| Crystal | Space group | Method | Result |
|---|---|---|---|
| Ti2YLaO6 | Pmc2_1 | r2SCAN+U | hole mass parallel to the c-axis 11 m_e; hole eff. mass (b direction) 13 m_e |
| AgNiS2O8 | P-1 | r2SCAN+U | hole effective mass perpendicular to the bc plane 11 m_e; effective mass of holes at an angle of 4° to [011] 15 m_e; effective mass of holes at an angle of 2° to [01−1] 31 m_e |
| potassium formate | Cmcm | r2SCAN | hole eff. mass (b direction) 1.8 m_e; m_h* (∥ a) 5.9 m_e; hole mass parallel to the c-axis 8.0 m_e |
| NaH2PO4·H2O | Pna21 | r2SCAN | m_h* (∥ a) 7.5 m_e; hole eff. mass (b direction) 32 m_e; hole mass parallel to the c-axis 42 m_e |
| C2H10N2O8P2Zn2 | C2/c | r2SCAN+rVV10 | hole effective mass at 5° from the normal to the bc plane 1.4 m_e; hole effective mass at 5° from the c axis 27 m_e; hole eff. mass (b direction) 29 m_e |
| potassium tetrachlorogallate | Pnma | r2SCAN+rVV10 | hole eff. mass (b direction) 2.1 m_e; hole mass parallel to the c-axis 38 m_e; m_h* (∥ a) 43 m_e |
| C7H4Ag2O6S | P-1 | r2SCAN+rVV10 | effective mass of holes at an angle of 16° to [11−1] 2.6 m_e; effective mass of holes at an angle of 10° to [101] 5.4 m_e; effective mass of holes at an angle of 16° to [1−10] 13 m_e |
| Sr2PO3N | Pnma | r2SCAN | hole eff. mass (b direction) 0.74 m_e; hole mass parallel to the c-axis 1.6 m_e; m_h* (∥ a) 41 m_e |
| Zn2InAsO6 | C2/c | r2SCAN | effective mass of holes at an angle of 6° to [10−1] 2.7 m_e; hole eff. mass (b direction) 3.7 m_e; hole effective mass at 22° from the c* axis 5.2 m_e |
| schafarzikite-type zinc antimonite | - | r2SCAN | in-plane (ab) hole effective mass 2.4 m_e; hole mass parallel to the c-axis 1.6 m_e |
| AcRuO4Br | C2/m | r2SCAN | hole eff. mass (b direction) 3.4 m_e; hole mass parallel to the c-axis 9.0 m_e |
| NpAcBaN4 | I4mm | r2SCAN | in-plane (ab) hole effective mass 2.0 m_e; hole mass parallel to the c-axis 2.3 m_e |